Computed values

With r2SCAN meta-GGA, we obtain for ZrGaAl (P-6m2) a color coordinate L* of 75, a CIE 1976 a* coordinate of -1, a CIE b* of 2 and a CIELAB chroma C* of 3.
Calculations on ScTiAl6 (P4/mmm) with r2SCAN meta-GGA yield a color coordinate L* of 80, a CIE 1976 a* coordinate of -3, a CIE b* of 1 and a CIELAB chroma C* of 3.
With r2SCAN meta-GGA, we obtain for Ca6Au5Zn (Immm) a color coordinate L* of 76, a CIE 1976 a* coordinate of 18, a CIE b* of 12 and a CIELAB chroma C* of 22.
With r2SCAN meta-GGA, we obtain for Sr2CaPdPt6B2 (R-3m, rhombohedral) a color coordinate L* of 78, a CIE 1976 a* coordinate of 5, a CIE b* of 9 and a CIELAB chroma C* of 10.
With r2SCAN+rVV10, we obtain for BaSrAs2 (Cm, monoclinic) a color coordinate L* of 63, a CIE 1976 a* coordinate of -1, a CIE b* of -3 and a CIELAB chroma C* of 3.
Calculations on NiRhSn4 (P4/mmm, tetragonal) with r2SCAN meta-GGA yield a color coordinate L* of 81, a CIE 1976 a* coordinate of -4, a CIE b* of 4 and a CIELAB chroma C* of 6.
With r2SCAN meta-GGA, we obtain for NbCo4Cu (F-43m) a color coordinate L* of 80, a CIE 1976 a* coordinate of 3, a CIE b* of 1 and a CIELAB chroma C* of 3.
With r2SCAN meta-GGA, we obtain for Ag3Zn4Ga (P4/mmm, tetragonal) a color coordinate L* of 94, a CIE 1976 a* coordinate of -1, a CIE b* of 3 and a CIELAB chroma C* of 3.